With revPBE, we obtain for calcium subnitride (Ca2N) [R-3m] (+1.5% biaxial strain in the (0001) plane) a lowest zone-centre optic mode frequency (negative when imaginary) of 160.6 cm⁻¹.
Calculations on ceria (CeO2) [Fm-3m] (at 5 GPa) with PBEsol yield a lowest zone-centre optic mode frequency (negative when imaginary) of 299.7 cm⁻¹.
With PBEsol, we obtain for Hf3VN4 [P4/mmm] a lowest zone-centre optic mode frequency (negative when imaginary) of 94.98 cm⁻¹.
Calculations on LaBiAl2O6 [P4/mmm] with PET-OMat-S (machine-learned potential) yield a lowest zone-centre optic mode frequency (negative when imaginary) of -132.7 cm⁻¹.
With PBEsol, we obtain for NaN3 [C2/m] a lowest zone-centre optic mode frequency (negative when imaginary) of 122.0 cm⁻¹.
Calculations on RuMoCSi [P3m1] with PBEsol yield a lowest zone-centre optic mode frequency (negative when imaginary) of 101.1 cm⁻¹.
With SevenNet-l3i5 (machine-learned potential), we obtain for Zr3NbO8 [Pmmm] a lowest zone-centre optic mode frequency (negative when imaginary) of -209.7 cm⁻¹.
Calculations on HfWN [P3m1] with SevenNet-0 (machine-learned potential) yield a lowest zone-centre optic mode frequency (negative when imaginary) of 86.15 cm⁻¹.
With r2SCAN, we obtain for CuAl5 [P-3m1] (-4.5% uniaxial strain along [0001]) a lowest zone-centre optic mode frequency (negative when imaginary) of 36.80 cm⁻¹.
Calculations on CaAuSb [P63/mmc] with PBEsol yield a lowest zone-centre optic mode frequency (negative when imaginary) of -53.35 cm⁻¹.
With PBEsol, we obtain for a sheet of WMoTe4 a lowest zone-centre optic mode frequency (negative when imaginary) of 73.92 cm⁻¹.
With PET-OMAD-S (machine-learned potential), we obtain for NaPb [P4/mmm] a lowest zone-centre optic mode frequency (negative when imaginary) of 102.7 cm⁻¹.
With PBEsol, we obtain for O3-NaRhO2 [R-3m] (-1.5% biaxial strain in the (0001) plane) a lowest zone-centre optic mode frequency (negative when imaginary) of 179.2 cm⁻¹, an orientation-averaged phonon thermal conductivity at 300 K of 38.22 W/(m K), a phonon thermal conductivity perpendicular to the c-axis at 300 K of 52.97 W/(m K), a c-axis lattice thermal conductivity at 300 K of 8.732 W/(m K) and an isotropic average of the lattice thermal conductivity tensor at 300 K in the absence of isotopic disorder of 38.27 W/(m K).
With PBEsol, we obtain for TiNbCN [P3m1] a lowest zone-centre optic mode frequency (negative when imaginary) of 160.3 cm⁻¹, an ab-plane electron-phonon resistivity at 300 K of 60.41 uOhm cm, a c-axis electron-phonon resistivity at 300 K of 107.5 uOhm cm, an electron-phonon coupling parameter of 0.925 and a 300 K electron mean free path of 1.654 nm.
With r2SCAN, we obtain for In2GaN3 [Immm] a lowest zone-centre optic mode frequency (negative when imaginary) of -144.3 cm⁻¹.
Calculations on TaWC [P3m1] (on the lattice of TaNbC) with r2SCAN yield a lowest zone-centre optic mode frequency (negative when imaginary) of 119.1 cm⁻¹, an ab-plane electron-phonon resistivity at 300 K of 16.88 uOhm cm, a c-axis electron-phonon resistivity at 300 K of 14.06 uOhm cm, an electron-phonon coupling parameter of 0.440 and a 300 K electron mean free path of 7.350 nm.
Calculations on Ni3Hf2S2 [R-3m] with PET-OMat-S (machine-learned potential) yield a lowest zone-centre optic mode frequency (negative when imaginary) of -44.87 cm⁻¹.
Calculations on BeZnS2 [P-4m2] with PBEsol yield a lowest zone-centre optic mode frequency (negative when imaginary) of 144.2 cm⁻¹, a mean high-frequency relative permittivity of 5.751, a n∞ (orientational average) of 2.398 and a linear birefringence (e-ray index minus o-ray index) of 0.026.
With PBEsol, we obtain for NbRu2Ta [Fm-3m] a lowest zone-centre optic mode frequency (negative when imaginary) of 95.92 cm⁻¹.
Calculations on L12 LuPt3 with optB86b-vdW yield a lowest zone-centre optic mode frequency (negative when imaginary) of 118.5 cm⁻¹.
With PET-OMAD-S (machine-learned potential), we obtain for alpha-tungstic oxide [P4/nmm] a lowest zone-centre optic mode frequency (negative when imaginary) of -97.80 cm⁻¹.
With PBEsol, we obtain for antifluorite dimagnesium silicide (-2.25% biaxial strain in the (001) plane) a lowest zone-centre optic mode frequency (negative when imaginary) of 254.0 cm⁻¹.
With PBE, we obtain for CaF2-type cobalt disilicide (at 5 GPa) a lowest zone-centre optic mode frequency (negative when imaginary) of 341.6 cm⁻¹.
Calculations on LiRhO2 [R-3m] (on the lattice of LiCoO2) with PBEsol yield a lowest zone-centre optic mode frequency (negative when imaginary) of 341.7 cm⁻¹.